DFT results

Task: estimate the derived from r2SCAN and from Eliashberg theory (on PBEsol's linear response) result for Mo3Tc [Fm-3m].
Answer: thermodynamic critical field μ₀H_c(T = 0 K) 437 mT

Task: estimate the DFT (PBEsol) result for YbSn3 [Pm-3m].
Answer: thermodynamic critical field μ₀H_c(T = 0 K) 0 mT